DFT results

1. NiAgSn6 (R-3): PET-OMat-S (machine-learned potential) atomic volume 24.7 Å3/atom
2. PtCu<sub>5</sub>Al<sub>2</sub> (Pbam, No. 55): r²SCAN mean Bader charge on platinum atoms -1.92 e, mean Bader charge on copper atoms -0.32 e, mean Bader charge on aluminum atoms 1.77 e
3. α-quartz silica (P3<sub>2</sub>21, No. 154), carbon replacing oxygen adjacent to nitrogen replacing oxygen (CO–NO): HSE06 (remark: C_O–N_O(-1) has rearranged away from the named sites; C_O–N_O(-1) may not be converged; C_O–N_O(-3) may not be converged) trap level E<sub>t</sub> − E<sub>v</sub> (3−/1−) 6.61 eV, trap depth E<sub>c</sub> − E<sub>t</sub> (3−/1−) 1.17 eV
4. YAcFe2O6 (Cm): r2SCAN+U unsigned on-site spin magnetic moment (Fe, w/ SOC) 3.91 Bohr magnetons
5. Y<sub>2</sub>Ga<sub>7</sub> (P-3m1, No. 164): r²SCAN reflectance at 450 nm 62 %, reflectance at 550 nm 65 %, reflectance at 633 nm 66 %, reflectance at 650 nm 66 %
6. Mn2Hf2CSi2 (I4/mmm): PET-OMat-S (machine-learned potential) (remark: without LO-TO splitting) top zone-centre optical mode 657 cm⁻¹
7. KPdPu<sub>2</sub>Se<sub>4</sub> (Cmcm, No. 63): r2SCAN+rVV10 unsigned on-site spin magnetic moment (Pd, w/ SOC) 0.25 Bohr magnetons, unsigned on-site spin magnetic moment (Pu, w/ SOC) 4.49 Bohr magnetons, total spin magnetization with SOC 8.90 μB per formula unit
8. MnSn<sub>2</sub>O<sub>6</sub> (P4<sub>2</sub>/mnm, No. 136), at 300 kelvin: r2SCAN+U lattice contribution to the thermal conductivity along a within one grain of size 100 nm 15 W m⁻¹ K⁻¹, lattice contribution to the thermal conductivity along b within one grain of size 100 nm 15 W m⁻¹ K⁻¹, κ<sub>L</sub> along c in a single 100 nm grain 14 W m⁻¹ K⁻¹
9. ordered In<sub>0.5</sub>Al<sub>0.5</sub>I<sub>2</sub> (P2<sub>1</sub>/m, No. 11): r2SCAN+rVV10 modulus of rigidity 5.3 GPa, elastic modulus 13.7 GPa, Poisson's ratio ν 0.29, density 4.38 g/cm3, incompressibility K 10.9 GPa, universal anisotropy index (5G_V/G<sub>R</sub> + K<sub>V</sub>/K<sub>R</sub> − 6) 0.48
10. La<sub>4</sub>PtIn<sub>12</sub> (Im-3m, No. 229): r²SCAN reflectance at 450 nm 63 %, reflectance at 550 nm 67 %, reflectance at 633 nm 69 %, reflectance at 650 nm 69 %
11. ordered In<sub>0.75</sub>Al<sub>0.25</sub>P (R3m, No. 160), in the unit cell of In<sub>3</sub>AlAs<sub>4</sub>: r²SCAN average nearest-neighbor distance 2.562 Å, mean distance d<sub>avg</sub> of the 4 nearest atoms from the P site 2.599 Å
12. Pd8Al2Sb (C2/m): r²SCAN reflectance at 450 nm 50 %, reflectance at 550 nm 56 %, reflectance at 633 nm 59 %, reflectance at 650 nm 59 %
13. ordered Mg<sub>0.5</sub>Cd<sub>0.5</sub>S<sub>0.5</sub>Se<sub>0.5</sub> (P3m1, No. 156), silver replacing magnesium (AgMg) (next to 4 Se), site fraction 1/8: r²SCAN a-axis length 4.176 Å, unit-cell edge length c 13.69 Å, average distance from the dopant site to its 4 nearest neighbors 2.627 Å, relative change in volume per atom 0.175 %
14. Ag<sub>2</sub>Cu<sub>4</sub>O<sub>7</sub>F (P1, No. 1), middle pair: r2SCAN+rVV10 near-Fermi-level density of states (DOS, window half-width ≈ 0.4 eV) 0.434 states/eV per atom, binding energy E<sub>b</sub> of the defect pair (negative for attraction) -0.071 eV
15. AcCdSbO (P4/nmm, No. 129): r²SCAN Ac 6d orbital occupancy per atom 1.3, Ac 6d-band center vs. VBM (occupied states) -3.98 eV, Ac 5f orbital occupancy per atom 0.4, Ac 5f-band center vs. VBM (occupied states) -3.41 eV, Cd 4d orbital occupancy per atom 10, Cd 4d-band center vs. VBM (occupied states) -9.35 eV
16. YBiOS<sub>2</sub> (P4/nmm, No. 129), at 300 kelvin: r2SCAN+rVV10 cubic force at classical thermal amplitudes (% of harmonic) 18, 4ph percentage of the scattering rate of heat-carrying modes 7, off-diagonal contribution to lattice thermal conductivity in percent 6
17. Ca<sub>2</sub>ZrSnS<sub>6</sub> (P2<sub>1</sub>/c, No. 14): GLLB-SC electron band mass 0.57 m_e
18. Mg<sub>2</sub>Rh<sub>3</sub>Si (R-3m, No. 166): r²SCAN density 7.00 g/cm3, energy relative to competing phases 166 meV per atom, cohesive energy per atom 4.67 eV/atom, electronic density of states at the Fermi level N(E<sub>F</sub>) 0.60 per eV per atom
19. FeCo<sub>5</sub>Pd (R3m, No. 160), [11-20] axis strained uniaxially by -0.8%: EAM (force field) atomic volume 11.8 Å3/atom
20. LiRhCdSn (F-43m, No. 216): RPBE DFT (RPBE) adsorption energy for H* -0.09 eV
21. RuCuZn<sub>3</sub> (Cmcm, No. 63): r²SCAN hyperbolic window width 0.00 eV, mean ε2 over 800–2500 nm (interband only, no Drude term) 37
22. β-MgMoO4 (C2/m): revPBE+D3 (remark: D3 may have made this false) E<sub>f</sub> -2.25 eV/atom [measured: formation enthalpy -329.9 kcal/mol (298 K)]
23. beta-tellurium dioxide, -1.5% isotropic strain within the (001) plane: rev-vdW-DF2 electron band mass 0.48 m_e
24. CaRuCu (Imma, No. 74): r²SCAN real relative permittivity (n² − k²) at 633 nm -4.6, imaginary part of the dielectric constant at a wavelength of 633 nm 22